Calculated properties

Crystal; Space group; Method; Energy of mixing from ZnTe and ZnO in the F-43m structure [meV/atom]
Zn₄TeO₃; P4̄3m; DFT (PBE); 253.4